InAgMg5 in #123 / GAM / volume of the unit cell (7 atoms) 160.9 Å³ / volume per atom 22.99 Å³
Si5C3Sn2 in #44 / HSE06 hybrid DFT / volume of the unit cell (Z = 2) 316.3 Å³
InCoIrSc in #216 / DFT-LDA / volume of the unit cell 241.3 Å³ / number of formula units Z 4 / volume per atom 15.08 Å³
AlSr3N3 in #14 / r2SCAN meta-GGA / volume of the unit cell (Z = 4) 476.6 Å³
La2P in #166 / r2SCAN+rVV10 / volume of the unit cell (hexagonal axes, 9 atoms) 307.2 Å³
calcite-type AlBO3 in #167 / r2SCAN meta-GGA / volume of the unit cell (hexagonal axes) 237.3 Å³ / number of formula units Z 6 / volume per atom 7.910 Å³
La5CuAg4 in P4/mmm / r2SCAN meta-GGA / volume of the unit cell (10 atoms) 270.4 Å³
rock-salt KF / SCAN / volume of the unit cell (8 atoms) 148.5 Å³
In2S in #164 / HSE06 hybrid DFT / volume of the unit cell (Z = 1) 79.02 Å³ / volume per atom 26.34 Å³
AuMo in #221 / DFT (PBE) / volume of the unit cell (2 atoms) 33.92 Å³
Cd2Ru in #140 / DFT (PBEsol) / volume of the unit cell 224.0 Å³ / number of atoms in the cell 12
Ag2CdSnS2Se2 in Fmm2 / r2SCAN meta-GGA / volume of the unit cell 839.2 Å³ / number of atoms in the cell 32 / volume per atom 26.23 Å³